Sb₈Se₉S₃ (space group P1̄), Hᵢ | the study of a defect in DD-RSH-CAM (with r2SCAN+rVV10's lattice and size correction) | formation energy of interstitial H⁺ at the valence-band top, from H2 gas, by DD-RSH-CAM -0.03 eV